DFT results

At the r2SCAN+rVV10 with HSE06 band edges level, a Tl-on-Pb substitution in β-lead monoxide (defect formation energy minimized over growth conditions) shows a formation energy with the Fermi level at midgap of 0.26 eV.
At the r2SCAN level, ScAlTeO6 [P-31c] (at 300 K) shows a phonon frequency at which cumulative κ_lat reaches 50% of the total of 89 1/cm and a phonon frequency at which cumulative κ_lat reaches 90% of the total of 257 1/cm.
At the r2SCAN level, Ir2CuNiAl4 [C222] shows a density ρ of 9.729 g/cm³, a mean nearest-neighbour distance of 2.527 Å, a unit-cell edge length a of 5.068 Å, a b lattice parameter of 8.062 Å, a c-axis lattice parameter of 5.135 Å and an avg. NN distance at the Ni site (8 neighbors) of 2.542 Å.
At the PBEsol level, orthorhombic SnAuCu₂ [No. 59] shows a density ρ of 11.92 g/cm³, an energy above the lowest-energy combination of other phases of 55 meV/atom and a density of states at the Fermi level of 0.25 per eV per atom.